{"formula": "BiAg2CsS3", "sg": "P2_1/c", "xc": "r²SCAN+rVV10", "net magnetic moment [μB per formula unit]": 0.00}
{"formula": "Cr5CsSe8", "sg": "C2/m", "xc": "TASK", "net magnetic moment [μB per formula unit]": 15.00}
{"formula": "AlInNi3Se2", "sg": "R-3m", "xc": "r²SCAN", "remark": "the magnetic order is undecided", "net magnetic moment [μB per formula unit]": 0.31}
{"formula": "CaLaNiO4", "sg": "Cmcm", "xc": "r²SCAN", "remark": "another spin order may be lower", "net magnetic moment [μB per formula unit]": 1.00}
{"formula": "VNa2KO3", "sg": "Pnma", "xc": "r²SCAN", "net magnetic moment [μB per formula unit]": 0.00}
{"formula": "Ti6NiN7", "sg": "R-3", "xc": "r²SCAN", "net magnetic moment [μB per formula unit]": 0.00}
{"formula": "NaCl-type SrPo", "xc": "HSE06+D3", "net magnetic moment [μB per formula unit]": 0.00}
{"formula": "Fe2Ca2OS2F2", "sg": "I4/mmm", "xc": "GGA-PBEsol", "remark": "another spin order may be lower", "net magnetic moment [μB per formula unit]": 6.11}
{"formula": "PdHfAs", "sg": "P-62m", "xc": "r²SCAN", "net magnetic moment [μB per formula unit]": 0.00}
{"formula": "Cu8ZnCoTa6O24", "sg": "P1", "xc": "r²SCAN+U", "net magnetic moment [μB per formula unit]": 0.00}
{"formula": "ZnZrSc", "sg": "I4mm", "xc": "r²SCAN", "net magnetic moment [μB per formula unit]": 0.00}
{"formula": "SnHf3C2 MAX phase", "xc": "r²SCAN", "net magnetic moment [μB per formula unit]": 0.00}